Computed values

Q: What does Boltzmann equation in PET-MAD, on a structure that the potential relaxed and DFT didn't give for strontium metasilicate (SrSiO3) (C2/c, monoclinic) (temperature: 300)?
A: The direction-averaged lattice thermal conductivity at 300 K from the phonon BTE with a machine-learning interatomic potential is 2.53 W/m-K, the κ_ph at 300 K along the most thermally conductive direction, from the BTE using a machine learning potential (MLP) is 2.77 W/m-K, the smallest principal value of the MLIP-based BTE lattice thermal conductivity tensor at 300 K is 2.41 W/m-K, the κ_ph anisotropy ratio (max/min, 300 K, MLFF + BTE) is 1.15, the average lattice thermal conductivity without isotope scattering at 300 K from the Boltzmann transport equation with a machine-learned interatomic potential is 2.54 W/m-K and the mean ratio of phonon linewidth to phonon frequency at 300 K from the Boltzmann equation with MLIP force constants is 2.24 %.

Q: What does r²SCAN give for MgZn7Se8 (F-43m, cubic)?
A: The atomic volume is 23.2 Å³ per atom.

Q: What does r2SCAN+rVV10 give for Cu2HgSiTe3S (Cm, monoclinic) (at a temperature of 300 K)?
A: The phonon frequency below which 50% of the heat is carried for a grain size of 100 nm is 44 cm⁻¹ and the phonon frequency below which 90% of the heat is carried for a grain size of 100 nm is 98 cm⁻¹.

Task: estimate the r2SCAN+rVV10 result for C6H6AgClO4 (Cmcm, orthorhombic).
Answer: calculated E_g 3.46 eV

Task: estimate the r²SCAN result for ScFeRh4Al2 (P4/mmm).
Answer: stiffness matrix element C11 335 GPa, stiffness matrix element C12 121 GPa, stiffness matrix element C13 134 GPa, stiffness matrix element C33 321 GPa, stiffness matrix element C44 104 GPa and stiffness matrix element C66 92.4 GPa

Q: What does r2SCAN+rVV10 give for Cs3HICl (P21/m, monoclinic)?
A: The energy above the convex hull is 43 meV/atom, the cohesive energy is 2.68 eV atom⁻¹, the calculated density is 3.83 g/cm^3 and the formation energy with SOC is -1.434 eV atom⁻¹.

Task: estimate the HSE06+SOC result for Ba2InAsS5 (Cmc21, orthorhombic).
Answer: intrinsic S at T = 900 K (DOS scattering model) -384 μV K⁻¹

Q: What does r2SCAN+U give for Co(VO)2(PO4)2·4H2O (P-1, triclinic)?
A: The shear modulus G is 24.9 GPa, the Young's modulus (Y) is 67.7 GPa, the Poisson's ratio (μ) is 0.36, the calculated density is 2.89 g/cm^3, the incompressibility K is 79.1 GPa and the universal anisotropy factor A_U is 4.5.